First-principles data

Pd2GeSb (space group P-6m2) was studied in PBEsol, where its magnetic moment per formula unit equals 0.00 μB.
Within HISS, OsS2Cl12 (space group C2/m) (remark: another spin order may be lower) is found to have a magnetic moment per formula unit of 2.00 μB.
Within r2SCAN, VWNi2 intermetallic (space group P21/m) is found to have a magnetic moment per formula unit of 0.11 μB.
Within r2SCAN, the magnesium hafnium oxide Mg2Hf5O12 (space group P-1) is found to have a magnetic moment per formula unit of 0.00 μB.